Simulation summary

When AgMgCrCl6 (#163) is calculated with r2SCAN+U, the depth of the opposite-spin VBM below the overall VBM is 0.03 eV and the energy separation between the spin-up and spin-down conduction band minima is 1.22 eV.
When Ca2MnCrO6 (#2) is calculated with r2SCAN+U, the depth of the opposite-spin VBM below the overall VBM is 0.75 eV and the energy separation between the spin-up and spin-down conduction band minima is 0.63 eV.
We ran r²SCAN on Sr2AgF6 (Cmce) and found that its depth of the opposite-spin VBM below the overall VBM is 0.62 eV and its energy separation between the spin-up and spin-down conduction band minima is 3.52 eV.
When Tl2Pb3PaSe6 (C2/m) is calculated with r2SCAN+rVV10, the depth of the opposite-spin VBM below the overall VBM is 0.86 eV and the energy separation between the spin-up and spin-down conduction band minima is 0.09 eV.
When CaAc2NpO6 (#14) is calculated with r2SCAN+U, the depth of the opposite-spin VBM below the overall VBM is 1.71 eV and the energy separation between the spin-up and spin-down conduction band minima is 0.21 eV.
When Rb3MnIn3Br8 (#166) is calculated with r2SCAN+U+rVV10, the depth of the opposite-spin VBM below the overall VBM is 0.01 eV and the energy separation between the spin-up and spin-down conduction band minima is 0.04 eV.
We ran r2SCAN+U on Ba3Fe2RhO9 (P63mc) and found that its depth of the opposite-spin VBM below the overall VBM is 0.37 eV and its energy separation between the spin-up and spin-down conduction band minima is 2.32 eV.
When BaCu(SeO3)2 (#14) is calculated with r2SCAN+U, the depth of the opposite-spin VBM below the overall VBM is 0.33 eV and the energy separation between the spin-up and spin-down conduction band minima is 2.17 eV.
When Rb2WF7 (#15) is calculated with r2SCAN+U, the depth of the opposite-spin VBM below the overall VBM is 2.48 eV and the energy separation between the spin-up and spin-down conduction band minima is 0.54 eV.
We ran r2SCAN+U on tetragonal rutile vanadium dioxide and found that its depth of the opposite-spin VBM below the overall VBM is 0.72 eV and its energy separation between the spin-up and spin-down conduction band minima is 0.93 eV.
When SrBi4Fe5O15 (#1) is calculated with r2SCAN+U, the depth of the opposite-spin VBM below the overall VBM is 0.06 eV and the energy separation between the spin-up and spin-down conduction band minima is 1.87 eV.
When KPu2I6 (#162) is calculated with r2SCAN+U, the depth of the opposite-spin VBM below the overall VBM is 2.59 eV and the energy separation between the spin-up and spin-down conduction band minima is 1.90 eV.
When SrIrF6 (#148) is calculated with r²SCAN, the depth of the opposite-spin VBM below the overall VBM is 0.30 eV and the energy separation between the spin-up and spin-down conduction band minima is 2.72 eV.
We ran r2SCAN+rVV10 on C22H24N2NiO8 (#2) and found that its depth of the opposite-spin VBM below the overall VBM is 0.21 eV and its energy separation between the spin-up and spin-down conduction band minima is 0.02 eV.
We ran r2SCAN+U on NiPdIrO6 (#163) and found that its depth of the opposite-spin VBM below the overall VBM is 0.02 eV and its energy separation between the spin-up and spin-down conduction band minima is 1.56 eV.
When FeCrO2Cl2 (#25) is calculated with r2SCAN+U+rVV10, the depth of the opposite-spin VBM below the overall VBM is 0.91 eV and the energy separation between the spin-up and spin-down conduction band minima is 0.06 eV.